Crystal, Symmetry, Case, Method, Remark, Result
Y₃RuIn₅, "P-62m, no. 189", -, r2SCAN meta-GGA, -, absorptive part ε_2 of the interband dielectric function averaged from 800 to 2500 nm 26
C2/m Ga2O3(100) on F-43m GaAs(110), -, -, r2SCAN+rVV10, -, work of separation per unit interface area 0.34 J m-2; d_min across the interface 3.00 Å; dipole at the interface 0.52 eV
HfIrPdGa, "I-4m2, no. 119", -, r2SCAN meta-GGA, -, real permittivity ε′ at 633 nm 6.9; absorptive part ε_2 of the complex permittivity for 633 nm light 29
TiIr₅, "Cmmm, no. 65", -, r2SCAN meta-GGA, -, ε_2^inter(3 eV) 29; ε_2^inter(5 eV) 8.1
tungstia (WO₃), "P-42₁m, no. 113", "tungsten-site germanium, 1 in 8", DFT (PBEsol), "doubtful: the moment doesn't fit the electron count, so bands are partly filled on this k-mesh", total magnetic moment per cell 0.889 μ_B; maximum local spin moment 0.087 μ_B
β-trisilicon tetranitride, "P6₃/m, no. 176", oxygen-hydrogen pair (O_N–Hᵢ), r2SCAN meta-GGA, the host may rearrange around O_N(-1), "binding energy of the complex (O_N (q = -1) + Hᵢ (q = -1) ⇌ (O_N-Hᵢ) (q = -2), > 0 is attractive) -0.10 eV"
Nb₆VAl, "Pm-3, no. 200", -, r2SCAN meta-GGA, -, site-resolved magnetic moment (V) 1.22 μ_B
cubic Sc₂O₃(110)/SiO₂(100) [I-42d], -, -, r2SCAN+rVV10 with HSE06 band edges, -, hole barrier from Sc₂O₃ into SiO₂ 0.787 eV; electron barrier from SiO₂ into Sc₂O₃ -1.35 eV
BeAl₄B₂O₁₀, "Pc, no. 7", -, HSE06 hybrid DFT, -, calculated lowest direct bandgap 8.16 eV
LiSrGaN2, C2/m, at 600 K, r2SCAN meta-GGA, -, third-order anharmonic force in classically sampled thermal configurations as a percent of the harmonic force 24; percent of heat-carrying phonon scattering due to four-phonon processes 16; coherence contribution to lattice thermal conductivity in percent 36
Hg₂RuBr₈, "P-1, no. 2", -, r2SCAN+rVV10, -, calculated lowest direct bandgap 0.43 eV; calculated E_gap with SO coupling 0.38 eV
In₂ZrF₆, "P-3m1, no. 164", -, rVV10, -, volume 17.7 Å³ per atom
Mn₃Fe(PO₄)₄, "Cm, no. 8", -, r2SCAN+U, -, energy above the convex hull 13 meV atom⁻¹; density 3.62 g/cm3
Sr₃Zn₃Ga₈, "Immm, no. 71", -, r2SCAN meta-GGA, -, real permittivity ε′ at 633 nm -3.3; absorptive part ε_2 of the complex permittivity for 633 nm light 29
K4PbO4, P-1, -, r2SCAN meta-GGA, -, electron Fröhlich parameter α_e 3.08; polaron binding energy for electrons 126 meV; electron polaron effective mass 1.1 m₀; average LO phonon energy 39 meV
Sc₈PtZn₂, "C2/m, no. 12", -, r2SCAN meta-GGA, -, Curie point 43 K; molecular-field ordering temperature 73 K; Curie–Weiss temperature 69 K; spin-wave bandwidth 172 meV